Simulation summary

| compound | case | functional | average surface energy of the equilibrium crystal shape from slabs relaxed with a machine-learned potential rather than DFT [J/m²] | Wulff area fraction of the main facet family from slabs relaxed with a machine-learning potential but not with DFT [%] | equilibrium morphology flatness from MLFF-optimised slabs without DFT re-optimisation | elongation of the Wulff polyhedron based on surface slabs relaxed by a machine-learned force field instead of DFT | ECS sphericity from MLFF-relaxed slabs without DFT relaxation | relative area of the {100} form in the equilibrium morphology (slabs optimised with a machine-learning force field, not by DFT) [%] |
|---|---|---|---|---|---|---|---|---|
| pyrochlore Gd2Hf2O7 | face: (1 0 0) | a learned potential, on slabs that it relaxed and DFT didn't | 1.50 | 99 | 1 | 1 | 0.93 | 0.00 |